When WCaBO5 in C2/c, no. 15 is calculated with r2SCAN+U, the principal component of the electric field gradient at the boron site is 0.23 ×10²¹ V/m², the η of the EFG at B is 0.80, the absolute value of the nuclear quadrupole coupling constant of boron is 0.229 MHz and the max. NQR freq. (B) is 0.126 MHz.

We ran r2SCAN+U on PbCoOsO6 (lead cobalt osmium oxide) in P312, no. 149 and found that its principal component of the electric field gradient at the oxygen site is -5.07 ×10²¹ V/m², its η of the EFG at O is 0.50, its absolute value of the nuclear quadrupole coupling constant of oxygen is 3.14 MHz and its max. NQR freq. (O) is 0.902 MHz.

When Na2CuSe2 in Cmc21 is calculated with r2SCAN, the principal component of the electric field gradient at the copper site is 0.92 ×10²¹ V/m², the η of the EFG at Cu is 0.94, the absolute value of the nuclear quadrupole coupling constant of copper is 4.90 MHz and the max. NQR freq. (Cu) is 2.79 MHz.

When CuBa2O2Cl in R-3m, no. 166 is calculated with r2SCAN, the principal component of the electric field gradient at the barium site is 15.2 ×10²¹ V/m², the η of the EFG at Ba is 0.00, the absolute value of the nuclear quadrupole coupling constant of barium is 86.7 MHz, the max. NQR freq. (Ba) is 43.4 MHz, the principal component of the electric field gradient at the copper site is -10.4 ×10²¹ V/m² and the η of the EFG at Cu is 0.00.

We ran r2SCAN+rVV10 on C13H21BrMgO in P-1, no. 2 and found that its principal component of the electric field gradient at the magnesium site is -3.73 ×10²¹ V/m², its η of the EFG at Mg is 0.52, its absolute value of the nuclear quadrupole coupling constant of magnesium is 17.9 MHz, its max. NQR freq. (Mg) is 5.14 MHz, its principal component of the electric field gradient at the oxygen site is -18.5 ×10²¹ V/m² and its η of the EFG at O is 0.79.

We ran r2SCAN on the Mg-Au-In compound Mg3Au4In4 in Immm, no. 71 and found that its principal component of the electric field gradient at the indium site is 8.31 ×10²¹ V/m², its η of the EFG at In is 0.90, its absolute value of the nuclear quadrupole coupling constant of indium is 155 MHz and its max. NQR freq. (In) is 24.1 MHz.

When C8H4FN3O3 in P-1, no. 2 is calculated with r2SCAN+rVV10, the principal component of the electric field gradient at the fluorine site is 28.0 ×10²¹ V/m² and the η of the EFG at F is 0.30.

When Cr3RhB3 (chromium rhodium boride) in Cmcm, no. 63 is calculated with r2SCAN, the principal component of the electric field gradient at the rhodium site is 6.99 ×10²¹ V/m² and the η of the EFG at Rh is 0.66.

When Rb3Se2S in P-62m is calculated with r2SCAN+rVV10, the principal component of the electric field gradient at the selenium site is 62.3 ×10²¹ V/m², the η of the EFG at Se is 0.00, the principal component of the electric field gradient at the sulfur site is 28.1 ×10²¹ V/m², the η of the EFG at S is 0.00, the absolute value of the nuclear quadrupole coupling constant of sulfur is 47.1 MHz and the max. NQR freq. (S) is 23.6 MHz.

We ran r2SCAN on Sr3WO5Cl2 in Cmcm and found that its principal component of the electric field gradient at the tungsten site is 39.5 ×10²¹ V/m² and its η of the EFG at W is 0.03.

We ran r2SCAN on Mn4FeCo10Ga5 in R-3m and found that its principal component of the electric field gradient at the iron site is -0.03 ×10²¹ V/m².

When Na2SrLaF8 (sodium strontium lanthanum fluoride) in I-4m2, no. 119 is calculated with r2SCAN, the principal component of the electric field gradient at the strontium site is -1.11 ×10²¹ V/m², the η of the EFG at Sr is 0.00, the absolute value of the nuclear quadrupole coupling constant of strontium is 8.19 MHz, the max. NQR freq. (Sr) is 1.36 MHz, the principal component of the electric field gradient at the lanthanum site is -1.82 ×10²¹ V/m² and the η of the EFG at La is 0.00.

We ran r2SCAN on the Mg-Pt-Ga compound Mg3Pt12Ga in P4/mmm, no. 123 and found that its principal component of the electric field gradient at the gallium site is -0.31 ×10²¹ V/m², its η of the EFG at Ga is 0.00, its absolute value of the nuclear quadrupole coupling constant of gallium is 1.29 MHz and its max. NQR freq. (Ga) is 0.645 MHz.

When C7H4O2ClF in P-1, no. 2 is calculated with r2SCAN+rVV10, the principal component of the electric field gradient at the chlorine site is 36.7 ×10²¹ V/m², the η of the EFG at Cl is 0.23, the absolute value of the nuclear quadrupole coupling constant of chlorine is 72.5 MHz, the max. NQR freq. (Cl) is 36.6 MHz, the principal component of the electric field gradient at the fluorine site is 27.2 ×10²¹ V/m² and the η of the EFG at F is 0.22.

When Na3CrAsO7C in P2_1/m, no. 11 is calculated with r2SCAN+U, the principal component of the electric field gradient at the chromium site is -3.73 ×10²¹ V/m², the η of the EFG at Cr is 0.34, the absolute value of the nuclear quadrupole coupling constant of chromium is 13.5 MHz, the max. NQR freq. (Cr) is 6.89 MHz, the principal component of the electric field gradient at the carbon site is 3.03 ×10²¹ V/m² and the η of the EFG at C is 0.17.

We ran r2SCAN on BiRuO4 in C2/c and found that its principal component of the electric field gradient at the bismuth site is -45.6 ×10²¹ V/m², its η of the EFG at Bi is 0.33, its absolute value of the nuclear quadrupole coupling constant of bismuth is 465 MHz, its max. NQR freq. (Bi) is 76.8 MHz, its principal component of the electric field gradient at the ruthenium site is -3.16 ×10²¹ V/m² and its η of the EFG at Ru is 0.22.

We ran r2SCAN+U on Ca2FeNb2O8 (calcium iron niobium oxide) in C2/c, no. 15 and found that its principal component of the electric field gradient at the niobium site is 4.02 ×10²¹ V/m², its η of the EFG at Nb is 0.19, its absolute value of the nuclear quadrupole coupling constant of niobium is 31.1 MHz and its max. NQR freq. (Nb) is 5.17 MHz.

When the Fe-Co-Ni compound Fe3Co3Ni2 in Immm, no. 71 is calculated with r2SCAN, the principal component of the electric field gradient at the nickel site is 1.37 ×10²¹ V/m², the η of the EFG at Ni is 0.22, the absolute value of the nuclear quadrupole coupling constant of nickel is 5.35 MHz and the max. NQR freq. (Ni) is 2.70 MHz.

We ran r2SCAN+rVV10 on TaMo4Se10 (tantalum molybdenum selenide) in P1, no. 1 and found that its principal component of the electric field gradient at the tantalum site is -17.5 ×10²¹ V/m², its η of the EFG at Ta is 0.06, its absolute value of the nuclear quadrupole coupling constant of tantalum is 1341 MHz and its max. NQR freq. (Ta) is 287 MHz.

We ran r2SCAN on the La-Zn-Al compound La4ZnAl3 in R-3m, no. 166 and found that its principal component of the electric field gradient at the zinc site is 0.53 ×10²¹ V/m², its η of the EFG at Zn is 0.00, its absolute value of the nuclear quadrupole coupling constant of zinc is 1.56 MHz and its max. NQR freq. (Zn) is 0.467 MHz.

We ran r2SCAN on the La-Pd-In compound La2PdIn2 in C2/m, no. 12 and found that its principal component of the electric field gradient at the palladium site is -14.5 ×10²¹ V/m², its η of the EFG at Pd is 0.72, its absolute value of the nuclear quadrupole coupling constant of palladium is 231 MHz and its max. NQR freq. (Pd) is 64.0 MHz.

When Sr4AsS2Cl in I4/mmm, no. 139 is calculated with r2SCAN+rVV10, the principal component of the electric field gradient at the arsenic site is -3.29 ×10²¹ V/m², the η of the EFG at As is 0.00, the absolute value of the nuclear quadrupole coupling constant of arsenic is 24.7 MHz, the max. NQR freq. (As) is 12.4 MHz, the principal component of the electric field gradient at the sulfur site is 0.38 ×10²¹ V/m² and the η of the EFG at S is 0.00.

When Na3Ce2CrS6 (sodium cerium chromium sulfide) in C2/m, no. 12 is calculated with r2SCAN, the principal component of the electric field gradient at the chromium site is -0.92 ×10²¹ V/m², the η of the EFG at Cr is 0.42, the absolute value of the nuclear quadrupole coupling constant of chromium is 3.33 MHz and the max. NQR freq. (Cr) is 1.71 MHz.

We ran r2SCAN on BaCa2Ga2Al2 in R-3m and found that its principal component of the electric field gradient at the barium site is -3.76 ×10²¹ V/m², its η of the EFG at Ba is 0.00, its absolute value of the nuclear quadrupole coupling constant of barium is 21.5 MHz, its max. NQR freq. (Ba) is 10.7 MHz, its principal component of the electric field gradient at the calcium site is 2.01 ×10²¹ V/m² and its η of the EFG at Ca is 0.00.